Simulation summary

CuAuSn in P6_3/mmc by r²SCAN => volume of the conventional unit cell 110.6 Å³, number of formula units Z 2
Sr2FeAlO6 in P4/mmm by r2SCAN+U => cell volume V (10 atoms) 110.7 Å³
EuAu in Cmcm by PET-OMat-S (machine-learned potential) => unit-cell volume 223.1 Å³, number of atoms in the cell 8, volume per atom 27.89 Å³
Cs2MgCrH6 in P-3m1 by r²SCAN => volume of the conventional unit cell 175.7 Å³, number of atoms in the cell 10
Ca3PtO4 in I4/mmm by MACE-MPA-0 (machine-learned potential) => conventional cell volume 229.9 Å³, number of atoms in the cell 16
C15 GdFe2 in Fd-3m by PBE => volume of the conventional unit cell (24 atoms) 389.8 Å³
SrNi2Ge2 in Fmmm by PBEsol (remark: doubtful: it relaxed to a cell whose proportions differ from the given one's by over 8%) => conventional cell volume 346.3 Å³, number of formula units Z 4
SbGaO3 in Pcca by r2SCAN+D3(BJ)-ATM => volume of the unit cell 264.7 Å³, number of atoms in the cell 20
ordered Cd0.5Hg0.5Se in P3m1 by PBEsol => unit cell volume 114.0 Å³, number of atoms in the cell 4, volume per atom 28.50 Å³
SnGe3 in I-42d by HSE06 => unit cell volume 411.0 Å³, number of formula units Z 4
Ni2ZnPb4 in C2/m by r²SCAN => unit cell volume 306.6 Å³, number of atoms in the cell 14
Na3AgS2 in Ibam by HSE06 => unit cell volume 560.2 Å³, number of formula units Z 4, volume per atom 23.34 Å³